1. CsPt2Ge2 (space group Fmmm, #69): r²SCAN unit-cell volume (Z = 4) 527.2 Å³, volume per atom 26.36 Å³
2. HfTaMoC3 (space group C2, #5): PET-MAD-S 1.6 (machine-learned potential) conventional cell volume (Z = 2) 134.0 Å³
3. MnSn2 (space group I4/mcm): MACE-MPA-0 (machine-learned potential) conventional cell volume (Z = 4) 242.7 Å³, volume per atom 20.22 Å³
4. YScOS2 (space group P4/nmm, #129): MACE-MPA-0 (machine-learned potential) unit cell volume (10 atoms) 191.5 Å³
5. rhombohedral bismuth ferrite (space group R3c, #161): PBE volume of the conventional unit cell (hexagonal axes, Z = 6) 383.9 Å³
6. Rb2ZrO3 (space group Cmcm): r²SCAN unit cell volume 469.4 Å³, number of formula units Z 4
7. BaCuScS3 (space group Cmcm): r²SCAN volume of the unit cell (Z = 4) 513.4 Å³
8. Tm2Au2In (space group P4/mbm, #127): r²SCAN volume of the conventional unit cell (10 atoms) 223.5 Å³
9. Cd2SCl2 (space group P-3m1, #164): HSE06+D3(BJ) conventional cell volume (Z = 1) 111.4 Å³, volume per atom 22.28 Å³
10. Cd(H2PO4)2·2H2O (space group P2_1/c, #14): r2SCAN+rVV10 unit cell volume 396.9 Å³, number of formula units Z 2
11. RbMnHfF7 (space group Cmcm): r2SCAN+U unit cell volume 602.8 Å³, number of formula units Z 4, volume per atom 15.07 Å³
12. CsRb3Mg4P4 (space group I4mm, #107): HSE06 cell volume V (24 atoms) 660.5 Å³, volume per atom 27.52 Å³
13. K2PuO4(O2) (space group C2/m): r²SCAN volume of the unit cell (Z = 2) 335.3 Å³
14. Ti2AgAl3 (space group Cmmm, #65): PET-OMat-S (machine-learned potential) volume of the unit cell (Z = 2) 195.7 Å³
15. CuGa2AsSe2 (space group I-4m2, #119): r²SCAN unit cell volume 266.1 Å³, number of atoms in the cell 12, volume per atom 22.18 Å³
16. VReCl6 (space group Pnnm, #58): r2SCAN+U volume of the conventional unit cell 438.1 Å³, number of formula units Z 2
17. CoNi2Sn6 (space group P-3m1, #164): SevenNet-0 (machine-learned potential) unit-cell volume (Z = 1) 185.4 Å³
18. Fe2GeO4 (space group Fd-3m): BEEF-vdW cell volume V (56 atoms) 613.2 Å³
19. YNiAl (space group Pbcm): r²SCAN cell volume V (Z = 4) 218.6 Å³
20. TiCu4As2P2 (space group P2/m, #10): r2SCAN+rVV10 cell volume V 141.7 Å³, number of formula units Z 1, volume per atom 15.74 Å³
21. Ag2GeTeO6 (space group R3): PBEsol unit cell volume (hexagonal axes) 383.6 Å³, number of atoms in the cell 30
22. CdZnO2 (space group P3m1, #156): PBEsol unit cell volume (4 atoms) 55.21 Å³
23. ZnO (space group P42/mnm): PW91 unit cell volume 102.6 Å³, number of atoms in the cell 8, volume per atom 12.83 Å³
24. Cd3SeTe2 (space group Imm2, #44): bond-order (force field) cell volume V 380.6 Å³, number of formula units Z 2, volume per atom 31.72 Å³
25. Zr2HfN3 (space group Immm, #71): SOGGA volume of the conventional unit cell 138.8 Å³, number of formula units Z 2, volume per atom 11.57 Å³
26. W2V2S5Te3 (space group Cm, #8): r2SCAN+rVV10 unit cell volume 491.0 Å³, number of formula units Z 2
27. Ga2AlP2Sb (space group P3m1, #156): LDA cell volume (Z = 1) 133.5 Å³
28. Zr2HfS2Se4 (space group P3m1, #156): rVV10 unit-cell volume 224.5 Å³, number of atoms in the cell 9, volume per atom 24.95 Å³
29. monoclinic indium monoselenide: HSE06+D3 unit cell volume 199.2 Å³, number of formula units Z 4, volume per atom 24.90 Å³
30. ScSnGeSbSeS4 (space group P3m1, #156): rVV10 unit cell volume (Z = 1) 213.9 Å³
31. Y2Ni12As7 (space group P-6): PBE unit cell volume (Z = 1) 290.4 Å³
32. Sn3CdS4 (space group Pm-3m): LDA conventional cell volume (8 atoms) 176.8 Å³